With r2SCAN with HSE06 band edges, we obtain for Mg-site Al (Al_{Mg}) in β-magnesium sulphate (at the chemical potential limit most favorable to the defect) (remark: further charges may be stable) a ΔE_f(q = +1) with the Fermi energy at the VBM of -2.23 eV.